DFT results

Al₃C₃Ti₄Y₂ [C2/c] by DFT (r2SCAN) => 4d-projected electron count per Y site in the occupied bands 2.1, 3d-projected electron count per Ti site in the occupied bands 2.7, centre of gravity of the occupied Ti 3d states with respect to the Fermi energy -2.21 eV, 3p-projected electron count per Al site in the occupied bands 2.5, centre of gravity of the occupied Al 3p states with respect to the Fermi energy -2.60 eV, 2p-projected electron count per C site in the occupied bands 3.3
BaCaCuTe₃ [Cmcm] by r2SCAN+rVV10 => 5p-projected electron count per Ba site in the occupied bands 6.0, centre of gravity of the occupied Ba 5p states with respect to the Fermi energy -13.04 eV, 3d-projected electron count per Cu site in the occupied bands 9.8, centre of gravity of the occupied Cu 3d states with respect to the Fermi energy -2.26 eV, 5s-projected electron count per Te site in the occupied bands 1.9, centre of gravity of the occupied Te 5s states with respect to the Fermi energy -10.34 eV
AlCl₄Hg₂Sb [Pbcn] by r2SCAN+rVV10 => 5d-projected electron count per Hg site in the occupied bands 9.9, Hg 5d-band center vs. VBM (occupied states) -5.75 eV, 3p-projected electron count per Al site in the occupied bands 1.5, 5s-projected electron count per Sb site in the occupied bands 1.8, Sb 5s-band center vs. VBM (occupied states) -8.45 eV, 5p-projected electron count per Sb site in the occupied bands 3.8
O₇Si₂YbZr [C2] by DFT (r2SCAN) => 3p-projected electron count per Si site in the occupied bands 0.8, Si 3p-band center vs. VBM (occupied states) -8.70 eV, 2p-projected electron count per O site in the occupied bands 4.9, O 2p-band center vs. VBM (occupied states) -7.01 eV
BrN₂Nd₃Se [Pnma] by r2SCAN+rVV10 => 5d-projected electron count per Nd site in the occupied bands 1.7, Nd 5d-band center vs. VBM (occupied states) -2.23 eV, 2p-projected electron count per N site in the occupied bands 4.0, N 2p-band center vs. VBM (occupied states) -1.28 eV, 4p-projected electron count per Se site in the occupied bands 4.8, Se 4p-band center vs. VBM (occupied states) -2.39 eV
Bi25GaO39 [P1] by DFT (r2SCAN) => 4p-projected electron count per Ga site in the occupied bands 0.8, Ga 4p-band center vs. VBM (occupied states) -3.17 eV, 2p-projected electron count per O site in the occupied bands 5.0, O 2p-band center vs. VBM (occupied states) -2.36 eV
Ba₃InO₉Pt₂ [P6₃/mmc] by DFT (r2SCAN) => 5p-projected electron count per Ba site in the occupied bands 5.9, centre of gravity of the occupied Ba 5p states with respect to the Fermi energy -11.41 eV, 5d-projected electron count per Pt site in the occupied bands 7.5, centre of gravity of the occupied Pt 5d states with respect to the Fermi energy -4.20 eV, 5s-projected electron count per In site in the occupied bands 0.4, centre of gravity of the occupied In 5s states with respect to the Fermi energy -6.80 eV
NaO₄PtTl [Imma] by DFT (r2SCAN) => 2p-projected electron count per O site in the occupied bands 4.9, O 2p-band center vs. VBM (occupied states) -3.33 eV
Mo₅TaW₂ [I4/mmm] by DFT (r2SCAN) => 5d-projected electron count per Ta site in the occupied bands 3.9, centre of gravity of the occupied Ta 5d states with respect to the Fermi energy -2.69 eV, 5d-projected electron count per W site in the occupied bands 4.8, centre of gravity of the occupied W 5d states with respect to the Fermi energy -2.90 eV, 4d-projected electron count per Mo site in the occupied bands 5.2, centre of gravity of the occupied Mo 4d states with respect to the Fermi energy -2.79 eV
La2AuIn3 [Pmm2] by DFT (r2SCAN) => 5d-projected electron count per La site in the occupied bands 2.1, centre of gravity of the occupied La 5d states with respect to the Fermi energy -2.11 eV, 4f-projected electron count per La site in the occupied bands 0.1, centre of gravity of the occupied La 4f states with respect to the Fermi energy -1.48 eV, 5d-projected electron count per Au site in the occupied bands 9.6, centre of gravity of the occupied Au 5d states with respect to the Fermi energy -4.80 eV
Co₂Sn₂Th [P4/nmm] by DFT (r2SCAN) => 6d-projected electron count per Th site in the occupied bands 2.8, centre of gravity of the occupied Th 6d states with respect to the Fermi energy -2.53 eV, 5f-projected electron count per Th site in the occupied bands 0.5, centre of gravity of the occupied Th 5f states with respect to the Fermi energy -1.35 eV, 3d-projected electron count per Co site in the occupied bands 7.9, centre of gravity of the occupied Co 3d states with respect to the Fermi energy -1.80 eV
Cl₈MgPbSn₂ [P2/m] by r2SCAN+rVV10 => 3p-projected electron count per Cl site in the occupied bands 5.5, Cl 3p-band center vs. VBM (occupied states) -2.73 eV
YV2Pd9 [P4/mmm] by DFT (r2SCAN) => 4d-projected electron count per Y site in the occupied bands 2.0, centre of gravity of the occupied Y 4d states with respect to the Fermi energy -3.05 eV, 3d-projected electron count per V site in the occupied bands 3.6, centre of gravity of the occupied V 3d states with respect to the Fermi energy -1.93 eV, 4d-projected electron count per Pd site in the occupied bands 9.3, centre of gravity of the occupied Pd 4d states with respect to the Fermi energy -3.00 eV
CoFe₄Zr₅ [P4/mmm] by DFT (r2SCAN) => 4d-projected electron count per Zr site in the occupied bands 3.2, centre of gravity of the occupied Zr 4d states with respect to the Fermi energy -2.21 eV, 3d-projected electron count per Fe site in the occupied bands 6.9, centre of gravity of the occupied Fe 3d states with respect to the Fermi energy -1.64 eV, 3d-projected electron count per Co site in the occupied bands 7.8, centre of gravity of the occupied Co 3d states with respect to the Fermi energy -2.38 eV
Ca2GaRuO6 [P21/c] by DFT (r2SCAN) => 4s-projected electron count per Ga site in the occupied bands 0.5, Ga 4s-band center vs. VBM (occupied states) -7.02 eV, 4p-projected electron count per Ga site in the occupied bands 0.7, Ga 4p-band center vs. VBM (occupied states) -4.78 eV, 4d-projected electron count per Ru site in the occupied bands 5.6, Ru 4d-band center vs. VBM (occupied states) -4.33 eV
SbO2 [Pnna] by DFT (r2SCAN) => 5s-projected electron count per Sb site in the occupied bands 1.1, Sb 5s-band center vs. VBM (occupied states) -6.79 eV, 5p-projected electron count per Sb site in the occupied bands 1.2, Sb 5p-band center vs. VBM (occupied states) -4.56 eV, 2p-projected electron count per O site in the occupied bands 5.1, O 2p-band center vs. VBM (occupied states) -3.16 eV
In₉Y₃Zn₂ [Immm] by DFT (r2SCAN) => 5p-projected electron count per In site in the occupied bands 2.2, centre of gravity of the occupied In 5p states with respect to the Fermi energy -3.48 eV
CsInMnTe₃ [C2/c] by r2SCAN+rVV10 => 5p-projected electron count per In site in the occupied bands 1.8, 5s-projected electron count per Te site in the occupied bands 1.8, Te 5s-band center vs. VBM (occupied states) -10.26 eV, 5p-projected electron count per Te site in the occupied bands 4.8, Te 5p-band center vs. VBM (occupied states) -1.56 eV
I₅MgRbSr [C2/c] by r2SCAN+rVV10 => 4p-projected electron count per Rb site in the occupied bands 6.0, Rb 4p-band center vs. VBM (occupied states) -9.76 eV, 5p-projected electron count per I site in the occupied bands 5.7, I 5p-band center vs. VBM (occupied states) -1.03 eV
CaYIn2 [P4/mmm] by DFT (r2SCAN) => 4d-projected electron count per Y site in the occupied bands 2.1, centre of gravity of the occupied Y 4d states with respect to the Fermi energy -1.98 eV, 5s-projected electron count per In site in the occupied bands 1.3, centre of gravity of the occupied In 5s states with respect to the Fermi energy -5.59 eV, 5p-projected electron count per In site in the occupied bands 2.5, centre of gravity of the occupied In 5p states with respect to the Fermi energy -1.89 eV
GeMg₂Rh₄Ti [P4/mmm] by DFT (r2SCAN) => 4p-projected electron count per Ge site in the occupied bands 3.0, centre of gravity of the occupied Ge 4p states with respect to the Fermi energy -4.67 eV
AgBr₆HgK [P1] by r2SCAN+rVV10 => 3p-projected electron count per K site in the occupied bands 6.0, K 3p-band center vs. VBM (occupied states) -12.75 eV, 4d-projected electron count per Ag site in the occupied bands 9.9, Ag 4d-band center vs. VBM (occupied states) -2.20 eV, 5d-projected electron count per Hg site in the occupied bands 9.9, Hg 5d-band center vs. VBM (occupied states) -6.09 eV
Ca₅CuIn₄ [P4/mmm] by DFT (r2SCAN) => 3d-projected electron count per Cu site in the occupied bands 9.9, centre of gravity of the occupied Cu 3d states with respect to the Fermi energy -2.51 eV, 5s-projected electron count per In site in the occupied bands 1.6, centre of gravity of the occupied In 5s states with respect to the Fermi energy -5.31 eV, 5p-projected electron count per In site in the occupied bands 2.8, centre of gravity of the occupied In 5p states with respect to the Fermi energy -1.61 eV
CaGe₂O₇Zr [C2] by DFT (r2SCAN) => 2p-projected electron count per O site in the occupied bands 5.1, O 2p-band center vs. VBM (occupied states) -1.91 eV